Calculated properties

We ran PET-OMat-S (machine-learned potential) on ZrNbAs in I4/mmm, tetragonal (on the lattice of ZrNbSb) and found that its lowest zone-center optical phonon frequency (negative if imaginary) is 84.32 cm-1. When Sr5MnS6 in C2/m, monoclinic is calculated with r²SCAN+rVV10, the average atomic basin volume of strontium from Bader analysis is 18.5 Å3, the average atomic basin volume of manganese from Bader analysis is 13.8 Å3 and the average atomic basin volume of sulfur from Bader analysis is 33.4 Å3. We ran r²SCAN+rVV10 on Ba2RhAuN in P4/mmm, tetragonal and found that its free-carrier plasma frequency is 4.37 eV, its v_F,rms is 6.75 ×10⁵ m/s, its interconnect figure of merit ρλ is 17.9 ×10⁻¹⁶ Ω m², its lowest Drude plasma frequency is 3.30 eV, its largest intraband plasma frequency is 5.96 eV and its best-axis ρλ is 10.4 ×10⁻¹⁶ Ω m². We ran r²SCAN+rVV10 on Pnma PdSi(111) on Fm-3m ScN(100) and found that its shortest film–substrate distance is 1.76 Å and its interface dipole is 1.65 eV. When Ac3ScP2N6 in P-3m1, trigonal is calculated with DFT-r2SCAN, the rigidity modulus is 75.9 GPa, the Young's modulus (Y) is 191 GPa, the Poisson ratio is 0.26, the theoretical density is 7.67 g/cc, the bulk modulus B is 130 GPa and the universal anisotropy index A^U is 0.49. When Ti4Ga2AlGe5 in I-4m2, tetragonal is calculated with DFT-PBEsol, the bulk modulus is 120 GPa. When TiNbNi2Si4 in P4mm, tetragonal is calculated with DFT-r2SCAN, the small-sphere absorption in water over the 400–700 nm range is 12 μm²/μm³ and the small-sphere absorption in water over the 700–1350 nm range is 5.4 μm²/μm³. We ran r²SCAN+rVV10 on ordered Rb0.5Li0.5SbSe2 in Cmcm, orthorhombic and found that its volume is 26.9 Å^3/atom. When C12H18O4 in Cc, monoclinic is calculated with r²SCAN+rVV10, the second-order elastic constant C44 is 4.9 GPa, the second-order elastic constant C55 is 7.8 GPa, the second-order elastic constant C66 is 7.1 GPa, the second-order elastic constant C15 is -0.8 GPa, the second-order elastic constant C25 is -2.5 GPa and the second-order elastic constant C35 is 0.7 GPa. When bcc W (110) deposited on TiSi2 (010) [Fddd] is calculated with r²SCAN+rVV10, the W_sep is 4.37 J/m^2, the shortest film–substrate distance is 2.42 Å and the work function of W minus that of TiSi2 is 0.46 eV. We ran DFT-r2SCAN on Ag3MnSc3S8 in R-3m, rhombohedral and found that its rate of change of the band gap with pressure is -34.1 meV/GPa, its calculated band gap volume deformation potential is 2.32 eV, its calculated direct band gap deformation potential ∂E_g,dir/∂ln V is 1.43 eV, its slope of ln(magnetic moment) vs. ln(volume) is 0.31 and its bulk modulus B is 68.0 GPa. We ran DFT-r2SCAN on Sc6PtAs2 in P-62m, hexagonal and found that its slope of ln(magnetic moment) vs. ln(volume) is 0.28 and its bulk modulus B is 90.5 GPa. We ran DFT-r2SCAN on BaIr4S8 in C2/m, monoclinic and found that its second-order elastic constant C11 is 168 GPa, its second-order elastic constant C12 is 83.0 GPa, its second-order elastic constant C13 is 79.7 GPa, its second-order elastic constant C22 is 243 GPa, its second-order elastic constant C23 is 66.1 GPa and its second-order elastic constant C33 is 203 GPa. When AgBiOS in P4/nmm, tetragonal is calculated with HSE06+SOC, the intrinsic σ/τ at 600 K is 0.00013 ×10¹⁸ per Ω m s and the intrinsic σ/τ at 900 K is 0.0089 ×10¹⁸ per Ω m s. When Mg2Ga3Al2 in P-1, triclinic is calculated with DFT-r2SCAN, the Ga–Al nearest-neighbor distance is 2.73 Å and the Mg–Ga nearest-neighbor distance is 2.89 Å. We ran DFT-r2SCAN on Sc2TiInN in P4/mmm and found that its free-carrier plasma frequency is 2.70 eV, its v_F,rms is 3.37 ×10⁵ m/s, its interconnect figure of merit ρλ is 22.9 ×10⁻¹⁶ Ω m², its lowest Drude plasma frequency is 2.47 eV, its largest intraband plasma frequency is 3.12 eV and its best-axis ρλ is 18.1 ×10⁻¹⁶ Ω m².